| Crystal | Space group | Functional | Enthalpy of formation [eV atom⁻¹] |
|---|---|---|---|
| Cu2SiS2Se | Imm2 | PET-OMAD-S (machine-learned potential) | -0.43 |
| Hg₂Zn₃Se₃Te₂ | Cm | r2SCAN | -0.50 |